Calculated properties

Crystal; Space group; Method; Conventional cell volume [Å³]; Number of atoms in the cell; Volume per atom [Å³]
rock-salt YSe; Fm-3m; PBEsol; 184.4; 8; 23.04